Compound & Space group & Theory & Result \\
\hline
rubidium sodium vanadium chloride Rb$_3$NaV$_2$Cl$_9$ & No. 12 & r2SCAN+U+rVV10 & critical temperature for antiferromagnetic order 31 K; T$_{MFA}$ 109 K; Weiss temperature θ$_W$ 62 K; energy span of the magnon dispersion 58 meV \\
Ca2AgIrO6 & P1 & r2SCAN meta-GGA & critical temperature for antiferromagnetic order 245 K; T$_{MFA}$ 353 K; Weiss temperature θ$_W$ 85 K; energy span of the magnon dispersion 346 meV; maximum spin wave speed c$_{max}$ 26 km/s; minimum magnon velocity v$_{min}$ 8.9 km/s \\
AlCrF6 & P-31c & r2SCAN+U & critical temperature for antiferromagnetic order 1.2 K; T$_{MFA}$ 1.6 K; Weiss temperature θ$_W$ 0.58 K; energy span of the magnon dispersion 0.37 meV; maximum spin wave speed c$_{max}$ 0.068 km/s \\
nickel fluoride NiF$_3$ & No. 12 & r2SCAN+U+rVV10 & critical temperature for antiferromagnetic order 13 K; T$_{MFA}$ 32 K; Weiss temperature θ$_W$ -23 K; energy span of the magnon dispersion 19 meV; maximum spin wave speed c$_{max}$ 5.4 km/s; minimum magnon velocity v$_{min}$ 0.61 km/s \\